Simulation summary

Task: estimate the PBEsol result for MoNb7N8 [P2/m].
Answer: cell volume (Z = 1) 166.7 Å³

Task: estimate the PBEsol result for MgZn5Se6 [Pmm2].
Answer: cell volume V (Z = 1) 275.5 Å³

Q: What does r2SCAN give for Tl4CuOF4 [P4/nmm]?
A: The volume of the unit cell is 393.4 Å³ and the number of formula units Z is 2.

Q: What does HISS give for V2Rh2In [I4/mmm]?
A: The volume of the conventional unit cell (Z = 2) is 144.2 Å³.

Q: What does optB86b-vdW give for Ag2IrI6 [R-3]?
A: The cell volume (hexagonal axes) is 851.8 Å³, the number of atoms in the cell is 27 and the volume per atom is 31.55 Å³.

Task: estimate the r2SCAN+rVV10 result for Sc2TeSe2 [Immm].
Answer: cell volume (10 atoms) 265.5 Å³

Task: estimate the r2SCAN result for Sr4Nb2O9 [P-3m1].
Answer: unit cell volume 230.6 Å³, number of formula units Z 1 and volume per atom 15.38 Å³

Task: estimate the PET-OMat-S+D3(BJ) (machine-learned potential) result for alpha-V2O5 [Pmmn].
Answer: volume of the unit cell (14 atoms) 181.4 Å³

Task: estimate the MACE-MPA-0 (machine-learned potential) result for Fe5Co3PtNi [P4mm] (remark: doubtful: it relaxed to a cell whose proportions differ from the given one's by over 8%).
Answer: unit cell volume (Z = 1) 122.0 Å³

Q: What does SCAN give for Sc2TeS [P63/mmc]?
A: The volume of the conventional unit cell is 168.1 Å³ and the number of atoms in the cell is 8.

Q: What does r2SCAN give for K6InO4 [P6_3mc]?
A: The conventional cell volume (22 atoms) is 468.6 Å³ and the volume per atom is 21.30 Å³.

Q: What does LAK give for HgRuP2 [R3m]?
A: The cell volume (hexagonal axes) is 262.2 Å³ and the number of atoms in the cell is 12.